single-layer HfS$_{2}$/Td-MoTe$_{2}$ by r²SCAN+rVV10 with HSE06 band edges (remark: this method failed a lab check: a barrier's change between two contacts, against spectra) => E$_{c}$ − E$_{F}$ at the interface 0.264 eV, E$_{F}$ − E$_{v}$ at the interface 1.789 eV
B19 MoRh, under uniaxial strain of +1.2% in the [100] direction by DFT (PBEsol) => atomic volume 14.4 Å^3/atom
Cd$_{3}$Se$_{2}$S (Cc), selenium-site chlorine by a hydrogen-like model (on r²SCAN+rVV10's band mass) (remark: a hydrogen-like estimate) => depth ΔE of the deepest defect level from the closer of E$_{c}$ and E$_{v}$ 0.02 eV
Li4FeNbTe2O12 (P1) by r²SCAN+U => m*$_{DOS}$ (electrons) 0.99 mₑ, N$_{c}$ at 300 K 2.5e+19 cm^-3, separation between the lowest conduction band and the next one of the same spin 0.47 eV, effective mass of a hole (m*$_{h}$) 6.5 mₑ, valence-band density-of-states effective mass 11 mₑ, hole effective density of states (Nv) at 300 K 9.6e+20 cm^-3
BaGa$_{4}$C$_{5}$ (P2$_{1}$/m) by r²SCAN+rVV10 => formation energy per atom -0.22 eV per atom
La$_{3}$RuAl$_{3}$Si$_{2}$ (P$\bar{6}$2m) by r2SCAN meta-GGA => worst-axis resistivity scaling figure of merit ρ$_{0}$ × λ 31.8 ×10⁻¹⁶ Ω m²
cubic aluminium phosphide by r²SCAN+D4 => atomic volume 20.4 Å^3/atom
TiNbCu2 (P4/mmm), on the lattice of TiNbZn2 by DFT-LDA => N(E) within ~0.2 eV of E$_{F}$ 1.129 states/eV per atom, ⟨v$_{F}$⟩ 3.634 10⁵ m/s
TlAg$_{2}$AlF$_{6}$ (R$\bar{3}$) by r2SCAN meta-GGA => valence-band hole effective mass within the ab plane 11 mₑ, m*$_{h}$,∥c 2.9 mₑ
AlInN$_{2}$ (010) [wurtzite (10-10)]/rhombohedral Al$_{2}$O$_{3}$ (01$\bar{1}$2) heterojunction by r²SCAN+rVV10 with HSE06 band edges => valence band step from Al$_{2}$O$_{3}$ to AlInN$_{2}$ 2.04 eV, conduction band step from Al$_{2}$O$_{3}$ to AlInN$_{2}$ -3.64 eV
PtSnSe$_{4}$ (P2/m) by HSE06+SOC => intrinsic thermopower at 600 K 93 μV K⁻¹, intrinsic thermopower at 900 K 37 μV K⁻¹
α-tin(II) diphosphate, valence-band holes by HSE06+SOC => maximum power factor divided by relaxation time at 300 K 15 ×10¹⁰ W/(m K² s), maximum power factor divided by relaxation time at 600 K 28 ×10¹⁰ W/(m K² s), maximum power factor divided by relaxation time at 900 K 34 ×10¹⁰ W/(m K² s)
InGaS$_{3}$ (P6$_{1}$), -2% (0001) biaxial strain by r2SCAN meta-GGA (remark: doubtful: two programs disagree under PBEsol) => m$_{h}$* (harmonic average over directions) 4.380 mₑ
CuTi$_{8}$N$_{4}$ (C2/m) by r2SCAN meta-GGA => average Cu Bader charge -1.24 e, average Ti Bader charge 1.13 e, average N Bader charge -1.95 e
P21/c Co2Al9(101) on P-3m1 Ge2Sb2Te5(0001) by r²SCAN+rVV10 => shortest interatomic distance across the interface 2.42 Å
ordered BaSe$_{0.5}$S$_{0.5}$ (Pmmn), temperature: 300 K by r²SCAN+rVV10 => 100 × F$_{cubic}$/F$_{harmonic}$ at classical thermal displacements 20, four-phonon scattering as a percentage of all scattering of heat-carrying phonons 8, percentage contribution of tunneling to thermal conductivity 3
Ca$_{12}$Ag$_{6}$Sn (Im$\bar{3}$) by r2SCAN meta-GGA => orbital-resolved DOS at E$_{F}$ for Ca 3d (eV⁻¹ per Ca atom) 0.62, orbital-resolved DOS at E$_{F}$ for Ag 4d (eV⁻¹ per Ag atom) 0.023, orbital-resolved DOS at E$_{F}$ for Sn 5s (eV⁻¹ per Sn atom) 0.006, orbital-resolved DOS at E$_{F}$ for Sn 5p (eV⁻¹ per Sn atom) 0.34
YScPdPt (Amm2) by r2SCAN meta-GGA => stiffness coefficient c$_{11}$ 156 GPa, stiffness coefficient c$_{12}$ 87.2 GPa, stiffness coefficient c$_{13}$ 99.8 GPa, stiffness coefficient c$_{22}$ 125 GPa, stiffness coefficient c$_{23}$ 77.5 GPa, stiffness coefficient c$_{33}$ 175 GPa
La$_{2}$AsPO$_{8}$ (I$\bar{4}$), under uniaxial strain of -1% in the [100] direction by r2SCAN meta-GGA => atomic volume 12.8 Å^3/atom
RuSi (ruthenium monosilicide) (P4/nmm) by DFT (PBEsol) => formation energy per atom -0.50 eV per atom; vs experimental value: RuSi (phase not stated): formation enthalpy -84.098 kJ/mol
Y$_{3}$Au$_{2}$ contact on InAlP$_{2}$ (001) by r2SCAN meta-GGA => energy per unit interface area -1.47 J m-2
InGaF$_{6}$ (P$\bar{3}$1c) by r2SCAN meta-GGA => high-frequency relative permittivity 2.28, vibrational part of the static dielectric constant 3.95, optical refractive index 1.51, Δn 0.018, reflectance in the transparent region below the gap 0.041, clamped-ion polarisability 7.20 Å³ per formula unit
ZrTaAs (I4/mmm) by r2SCAN meta-GGA => N(E$_{F}$) including spin-orbit coupling 0.44 per eV per atom
ordered Ba$_{0.5}$Sr$_{0.5}$Al$_{2}$O$_{4}$ (Imm2), temperature: 600 K by r2SCAN meta-GGA => median mean free path of heat-carrying phonons 5.4 nm, median v$_{g}$ of heat-carrying phonons 2.7 km s⁻¹, median τ$_{ph}$ (heat carriers) 2.7 ps